Calculated properties

compound & space group & system & functional & remark & result \\
\hline
Ga$_{16}$Ir$_7$Zr$_6$ & #225 & - & r2SCAN & - & nearest neighbours (Ir–Ga) 2.53 Å; nearest neighbours (Zr–Ga) 2.75 Å \\
NbInO$_4$ & #2 & - & PBEsol & - & energy relative to the P2/c order 48.27 meV/atom \\
NbBaSbO$_6$ & #163 & Ti incorporated on the Nb sublattice (Ti$_{\mathrm{Nb}}$) & r2SCAN with HSE06 band edges & - & zero phonon line (electron capture at charge 0) 2.55 eV; relaxation energy (electron capture at charge 0) 1.53 eV; mean phonon energy (electron capture at charge 0) 61 meV; lower bound on the Huang Rhys factor (electron capture at charge 0) 25.2; classical barrier to nonradiative capture (electron capture at charge 0) 0.17 eV; emission peak if radiative (electron capture at charge 0) 1.01 eV \\
AuAsO$_4$ & #15 & in the AuPO$_4$ lattice & HLE16 & - & computed smallest direct gap 1.877 eV \\
BiB2O4F & P32 & Pb on Bi's site, in the growth that favours it most & r2SCAN with HSE06 band edges & - & formation energy with Fermi level at valence band top (charge 0) 1.57 eV; formation energy with Fermi level at valence band top (charge -1) 3.07 eV \\
GaNi$_2$Co & #123 & - & SCAN+rVV10 & - & net moment 0.5 μB/atom \\
YPmCl$_3$ & #12 & - & r2SCAN+rVV10 & 4f levels left out & computed band gap 0.7 eV \\
Pd$_5$CaP & #123 & - & r2SCAN & - & bulk modulus 136 GPa \\
C40 TaSi$_2$ & #180 & pressure: 10 GPa & SevenNet-0 (machine-learned potential) & without LO-TO splitting & top optical phonon 397 cm-1 \\
TiOF$_2$ & #123 & - & r2SCAN & - & electrons per atom (filled shells, Ti 3d) 1.8; band centre from the valence band top (filled shells, Ti 3d) -3.37 eV; electrons per atom (filled shells, O 2p) 4.8; band centre from the valence band top (filled shells, O 2p) -1.14 eV; electrons per atom (filled shells, F 2p) 5.5; band centre from the valence band top (filled shells, F 2p) -3.97 eV \\
RuCoFeV & #47 & - & r2SCAN & - & interband ε2 (3 eV) 28; interband ε2 (5 eV) 9.0 \\
AlYbB$_4$ & #55 & - & r2SCAN & - & electrons per atom (filled shells, Yb 5d) 2.0; band centre from the Fermi level (filled shells, Yb 5d) -5.13 eV; electrons per atom (filled shells, Yb 4f) 13.6; band centre from the Fermi level (filled shells, Yb 4f) -0.47 eV; electrons per atom (filled shells, Al 3p) 1.5; band centre from the Fermi level (filled shells, Al 3p) -6.47 eV \\
SnLaZn & #139 & - & HSE06 & - & computed band gap 0.0 eV \\
RuLiNaO$_3$ & #12 & - & HSE06 & - & computed band gap 2.2 eV \\
AlCuPt$_2$ & #123 & - & optPBE-vdW & - & lowest optical phonon at the zone centre (negative if imaginary) 83.88 cm⁻¹ \\
Nb$_4$AgCu$_3$O$_{12}$ & #1 & pressure: 5 GPa & DD-RSH-CAM & - & computed smallest direct gap 2.538 eV \\
BiCu2AlS4 & I-42m & - & r2SCAN & - & hole mass (in the ab plane) 0.95 m_e; hole mass (along c) 4.0 m_e \\
Nb$_{15}$Ti & #221 & - & r2SCAN & - & log moment slope with log volume 7.94; hydrostatic bulk modulus 169 GPa \\
PbNiH$_6$ & #166 & - & r2SCAN & - & mean electron mass 0.37 m_e \\
RhMnTiSi & #216 & - & r2SCAN & - & mean phonon frequency (Ti) 278 cm-1; mean phonon frequency (Mn) 254 cm-1; mean phonon frequency (Rh) 194 cm-1; mean phonon frequency (Si) 306 cm-1 \\
C$_{13}$H$_{14}$Br$_2$Ti & #15 & - & r2SCAN+rVV10 & - & field gradient Vzz (Ti) -0.43 ×10²¹ V/m²; field gradient's asymmetry (Ti) 0.97; quadrupole coupling size (Ti) 2.57 MHz; highest NQR line (Ti) 0.494 MHz; field gradient Vzz (Br) 22.4 ×10²¹ V/m²; field gradient's asymmetry (Br) 0.67 \\
PaHgK$_2$I$_6$ & #146 & - & r2SCAN+rVV10 & - & electron mass (in the ab plane) 19 m_e; electron mass (along c) 14 m_e \\
Sc$_4$Si & #87 & - & r2SCAN & - & volume 22 Å³/atom \\
AlAs & #205 & - & PBEsol & - & lowest optical phonon at the zone centre (negative if imaginary) 80.63 cm⁻¹ \\
a-Si$_{0.68}$Ca$_{0.32}$O$_{0.55}$N$_{0.76}$ & - & - & r2SCAN+rVV10 & a learned potential made the glass & mean Born charge (Ca) 2.40 e; mean Born charge (N) -2.35 e; mean Born charge (O) -1.99 e; mean Born charge (Si) 3.08 e \\
ordered InGa$_{0.5}$Al$_{0.5}$O$_3$ & #8 & biaxial ε$_∥$ = -0.5%, (010) plane & LDA & - & computed smallest direct gap 1.975 eV \\
Sc$_5$GeS$_4$ & #87 & - & isotropic Eliashberg theory in r2SCAN & - & superconducting temperature by isotropic Eliashberg theory in r2SCAN, with any correction for spin-orbit coupling 0.4 K \\
PtGe$_4$ & #68 & - & r2SCAN & - & volume 18 Å³/atom \\
tetragonal LaOF & - & missing O atom (v$_{\mathrm{O}}$), at the allowed chemical potentials that minimize its formation energy & r2SCAN with HSE06 band edges & further charges may be stable & formation energy with Fermi level at valence band top (charge +2) -7.47 eV; formation energy with Fermi level at valence band top (charge +1) -3.91 eV; formation energy with Fermi level at valence band top (charge 0) 0.81 eV; formation energy with Fermi level at valence band top (charge -1) 6.28 eV \\
Pd$_2$Fe & #139 & - & r2SCAN & - & reflectance (450 nm) 59 %; reflectance (550 nm) 64 %; reflectance (633 nm) 66 %; reflectance (650 nm) 66 % \\
YP(100)/AuI(001) & - & - & r2SCAN+rVV10 & - & shortest distance across 3.35 Å; interface dipole -0.05 eV \\
HfRuAl5 & P4/mmm & - & r2SCAN & - & resistivity times mean free path along worst axis 15.6 ×10⁻¹⁶ Ω m² \\